compound	space group	method	result
C2H7Cl2MnNO2	C2/c	r2SCAN+U+rVV10	quadrupole coupling size (Mn) 31.7 MHz; highest NQR line (Mn) 8.60 MHz
Y6C2Se2S	C2/m	DFT (r2SCAN)	quadrupole coupling size (S) 1.15 MHz; highest NQR line (S) 0.662 MHz
InBrF2	C2/m	r2SCAN+rVV10	quadrupole coupling size (Br) 222 MHz; highest NQR line (Br) 113 MHz; field gradient Vzz (F) 7.90 ×10²¹ V/m²; field gradient's asymmetry (F) 0.92
La-Ni-Pt-Zn compound La3NiPt2Zn3	P-62m	DFT (r2SCAN)	quadrupole coupling size (Zn) 9.62 MHz; highest NQR line (Zn) 2.88 MHz
Ni-In-Bi compound Ni8In2Bi	P4/mmm	DFT (r2SCAN)	quadrupole coupling size (Bi) 227 MHz; highest NQR line (Bi) 37.9 MHz
rubidium scandium chloride Rb3Sc2Cl9	R-3c	r2SCAN+rVV10	quadrupole coupling size (Sc) 6.04 MHz; highest NQR line (Sc) 1.29 MHz
tetragonal Zr2Cu	-	DFT (r2SCAN)	quadrupole coupling size (Cu) 17.0 MHz; highest NQR line (Cu) 8.49 MHz
rubidium gadolinium zinc sulfide RbGdZnS3	Cmcm	r2SCAN+rVV10	quadrupole coupling size (Gd) 241 MHz; highest NQR line (Gd) 123 MHz; field gradient Vzz (Zn) -4.78 ×10²¹ V/m²; field gradient's asymmetry (Zn) 0.11; quadrupole coupling size (Zn) 14.1 MHz; highest NQR line (Zn) 4.22 MHz
C15H12BrNO	P21	r2SCAN+rVV10	quadrupole coupling size (N) 3.65 MHz; highest NQR line (N) 3.02 MHz; field gradient Vzz (Br) 72.9 ×10²¹ V/m²; field gradient's asymmetry (Br) 0.12; quadrupole coupling size (Br) 544 MHz; highest NQR line (Br) 273 MHz
Hf-Zn-Al compound HfZnAl	P-6m2	DFT (r2SCAN)	quadrupole coupling size (Zn) 9.62 MHz; highest NQR line (Zn) 2.89 MHz; field gradient Vzz (Al) 1.65 ×10²¹ V/m²; field gradient's asymmetry (Al) 0.00; quadrupole coupling size (Al) 5.86 MHz; highest NQR line (Al) 1.76 MHz
KCuCm2Se4	Cmcm	r2SCAN+rVV10	quadrupole coupling size (Cu) 11.6 MHz; highest NQR line (Cu) 6.54 MHz
BaCa2Te3	P-3m1	r2SCAN+rVV10	quadrupole coupling size (Ca) 0.255 MHz; highest NQR line (Ca) 0.055 MHz
Sr3ZnPtO6	R-3c	DFT (r2SCAN)	quadrupole coupling size (Zn) 11.0 MHz; highest NQR line (Zn) 3.29 MHz; field gradient Vzz (O) 10.3 ×10²¹ V/m²; field gradient's asymmetry (O) 0.45; quadrupole coupling size (O) 6.34 MHz; highest NQR line (O) 1.83 MHz
NiV2(NH3)2O6	Pnma	r2SCAN+U	quadrupole coupling size (V) 5.92 MHz; highest NQR line (V) 1.15 MHz
barium magnesium silicide BaMg2Si2	I4/mmm	DFT (r2SCAN)	quadrupole coupling size (Mg) 1.30 MHz; highest NQR line (Mg) 0.389 MHz; field gradient Vzz (Si) 3.65 ×10²¹ V/m²; field gradient's asymmetry (Si) 0.00
CaCuGeO4·H2O	P21/c	r2SCAN+U	quadrupole coupling size (Ge) 21.8 MHz; highest NQR line (Ge) 3.49 MHz